{"formula": "SrHf0.125Zr0.875O3", "sg": "No. 62", "case": "disordered solid solution", "xc": "r²SCAN", "enthalpy of mixing [meV atom⁻¹]": 0.1, "regular-solution interaction parameter [eV per shared site]": 0.005, "ρ [g/cm³]": 5.70, "relative excess volume V^E/V_Vegard [%]": 0.0}
{"formula": "Ni0.125Mg0.875WO4", "sg": "P2/c", "case": "random alloy", "xc": "r2SCAN+U", "enthalpy of mixing [meV atom⁻¹]": 0.2, "regular-solution interaction parameter [eV per shared site]": 0.013, "net magnetic spin moment μ_spin [μB/atom]": 0.00, "ρ [g/cm³]": 7.02, "relative excess volume V^E/V_Vegard [%]": 0.0}
{"formula": "Nb2Ga0.5Sn0.5C", "sg": "No. 194", "case": "disordered solid solution", "xc": "r²SCAN", "enthalpy of mixing [meV atom⁻¹]": -0.2, "regular-solution interaction parameter [eV per shared site]": -0.004, "ρ [g/cm³]": 8.00, "relative excess volume V^E/V_Vegard [%]": -0.1}
{"formula": "Ni0.25Mn0.75O", "sg": "Fm-3m", "case": "random alloy", "xc": "r2SCAN+U", "enthalpy of mixing [meV atom⁻¹]": 9.1, "regular-solution interaction parameter [eV per shared site]": 0.097, "ρ [g/cm³]": 5.69, "relative excess volume V^E/V_Vegard [%]": 0.0}